Compound; Space group; Functional; Result
Hf5Mn4Fe; P4/mmm, tetragonal; SevenNet-0 (machine-learned potential); "conventional cell volume 156.0 Å³; number of formula units Z 1"
TiPt4; I4/m, tetragonal; GGA-PBEsol; "conventional cell volume 149.5 Å³; number of formula units Z 2; volume per atom 14.95 Å³"
Cu3ZrO5; P-1, triclinic; r²SCAN+U; "conventional cell volume (18 atoms) 196.4 Å³; volume per atom 10.91 Å³"
KCo2Se2; Pnma, orthorhombic; r²SCAN+rVV10; "conventional cell volume (20 atoms) 405.0 Å³; volume per atom 20.25 Å³"
SrLa2Se2F4; I4/mmm, tetragonal; HSE; "conventional cell volume 344.6 Å³; number of formula units Z 2; volume per atom 19.14 Å³"
Hf3S2Se3Te; Cm; rVV10; conventional cell volume (18 atoms) 468.5 Å³
chalcopyrite silver aluminum diselenide; -; HSE; "conventional cell volume (Z = 4) 396.6 Å³; volume per atom 24.79 Å³"
PaTe5; Cmcm, orthorhombic; r²SCAN+rVV10; conventional cell volume (Z = 4) 831.6 Å³
Ba2LaTaSe6; R-3, rhombohedral; PET-OMat-S (machine-learned potential); "conventional cell volume (hexagonal axes, Z = 3) 941.0 Å³; volume per atom 31.37 Å³"
CaWSe2O2; I41, tetragonal; GGA-PBEsol; "conventional cell volume 468.4 Å³; number of atoms in the cell 24"
SrNi2Sb2; P4/nmm; PET-OMat-S (machine-learned potential); "conventional cell volume 209.5 Å³; number of formula units Z 2"
Cd2AsCl; P3m1; MACE-MPA-0 (machine-learned potential); conventional cell volume (4 atoms) 127.6 Å³